Co4PtCu in Pmm2
functional: r²SCAN
remark: another spin order may be lower
net magnetic moment: 7.97 μB per formula unit

Tl2PdI2Br4 in I4/mmm
functional: r2SCAN+rVV10
magnetic moment per formula unit: 0.00 μB

NbSeBr3 in P2/c
functional: r2SCAN+rVV10
magnetic moment: 0.00 μB/formula unit

HfTi2Os3 in P4/mmm
functional: r²SCAN
net moment: 0.00 μB/formula unit